According to GGA-PBEsol, YFeNi3Pt (No. 187) has a unit cell volume (6 atoms) of 85.99 Å³.

At the r²SCAN level, Cu2GaAlTe4 (No. 82) shows a unit cell volume (16 atoms) of 437.4 Å³.

According to SevenNet-l3i5 (machine-learned potential), CsKO8Cl2 (No. 166) has a unit cell volume (hexagonal axes, 36 atoms) of 671.4 Å³.

At the GGA-PBE level, Ti2CrN3 (Immm) shows a unit cell volume (12 atoms) of 112.0 Å³.

At the SevenNet-l3i5+D3(BJ) (machine-learned potential) level, PbSrHf2O6 (No. 25) shows a unit cell volume of 141.6 Å³ and a number of atoms in the cell of 10.

At the r2SCAN-L level, MgV2Ga4 (I4/mmm) shows a unit cell volume (Z = 2) of 216.6 Å³.

At the revPBE level, Y2AlGaO6 (No. 148) shows a unit cell volume (hexagonal axes) of 335.7 Å³ and a number of formula units Z of 3.

According to r²SCAN, KNd(NH2)4 (No. 15) has a unit cell volume of 653.0 Å³, a number of atoms in the cell of 56 and a volume per atom of 11.66 Å³.